Calculated properties

| Crystal | Space group | Theory | Remark | Result |
|---|---|---|---|---|
| TiIr3/Si (110) Schottky contact | - | r2SCAN | - | γ_int 0.08 J/m² |
| Ag2 F8 In1 Pb1 | No. 2 | r2SCAN | - | E_VBM − E_VBM(opposite spin) 0.47 eV; spin splitting between the conduction band edges 3.17 eV |
| Mg2TaN3 | Cmc21 | PBEsol | - | bulk elastic modulus 123 GPa |
| Nd2 O6 Pt1 Zn1 | No. 14 | HSE06 | 4f levels left out | theoretical energy band gap 3.39 eV |